First-principles data

With r²SCAN, we obtain for TiVMoB2 (space group No. 26) a cell volume V of 108.6 Å³ and a number of atoms in the cell of 10.

Calculations on pyrite-type OsS2 with PET-OMATPES (a learned potential that was trained on r2SCAN), at its own relaxed structure and not DFT's yield a cell volume V (12 atoms) of 179.4 Å³ and a volume per atom of 14.95 Å³.

With LDA, we obtain for WZrS2Te2 (space group No. 6) a cell volume V of 275.0 Å³ and a number of atoms in the cell of 12.

Calculations on MgZn4O5 (space group Immm) with SevenNet-l3i5 (machine-learned potential) yield a cell volume V of 201.9 Å³ and a number of atoms in the cell of 20.

Calculations on YAlN2 (space group No. 12) with LDA yield a cell volume V (16 atoms) of 181.4 Å³.

Calculations on Cs4InBr6 (space group No. 128) with r2SCAN+rVV10 yield a cell volume V of 874.9 Å³ and a number of formula units Z of 2.

With r²SCAN, we obtain for Hg3ZnSe4 (space group No. 38) a cell volume V of 445.2 Å³ and a number of formula units Z of 2.

Calculations on BiSbTe3 (space group C2) with PBEsol yield a cell volume V (20 atoms) of 645.8 Å³ and a volume per atom of 32.29 Å³.

Calculations on Li5TaSe5 (space group No. 12) with PBE yield a cell volume V (Z = 2) of 474.5 Å³.

With PET-OMat-S (machine-learned potential), we obtain for InBSb2 (space group No. 160) a cell volume V (hexagonal axes, 12 atoms) of 311.6 Å³.

Calculations on perovskite LaTmO3 with HSE06 yield a cell volume V of 293.6 Å³ and a number of formula units Z of 4.

Calculations on La4ZrSi2O12 (space group R-3) with r²SCAN yield a cell volume V (hexagonal axes, Z = 3) of 673.9 Å³.

With PBE+D3(BJ), we obtain for GaTe (space group No. 160) a cell volume V (hexagonal axes, Z = 6) of 357.8 Å³ and a volume per atom of 29.82 Å³.

Calculations on In6Ge2IrO8 (space group No. 225) with r²SCAN yield a cell volume V (Z = 4) of 1037 Å³.

With r²SCAN, we obtain for Ni2PdAl (space group No. 123) a cell volume V of 48.87 Å³ and a number of atoms in the cell of 4.

Calculations on Fe4Co4SiGe3 (space group No. 6) with PET-OMat-S (machine-learned potential) yield a cell volume V of 139.8 Å³, a number of atoms in the cell of 12 and a volume per atom of 11.65 Å³.

With r²SCAN, we obtain for Li2GeF6 (space group No. 150) a cell volume V of 277.0 Å³ and a number of atoms in the cell of 27.

Calculations on Ba3Mg2Bi4 (space group C2/m) with r2SCAN+rVV10 yield a cell volume V (Z = 2) of 664.2 Å³ and a volume per atom of 36.90 Å³.

With PBEsol, we obtain for Co5Si (space group No. 65) a cell volume V (12 atoms) of 123.5 Å³.

Calculations on K2Cu2HfS4 (space group P42/mcm) with PBE yield a cell volume V (Z = 2) of 427.5 Å³.

With rigid-ion Morse (force field), we obtain for MgZn3Ge2O8 (space group No. 166) a cell volume V (hexagonal axes) of 425.2 Å³ and a number of atoms in the cell of 42.

With r²SCAN, we obtain for Zr2CrAg (space group No. 129) a cell volume V of 1534 Å³ and a number of atoms in the cell of 80.

With r2SCAN+rVV10, we obtain for GeV2S5 (space group No. 11) a cell volume V of 309.3 Å³ and a number of atoms in the cell of 16.

Calculations on AgMnF3 (space group No. 167) with r2SCAN+U yield a cell volume V (hexagonal axes) of 405.3 Å³ and a number of atoms in the cell of 30.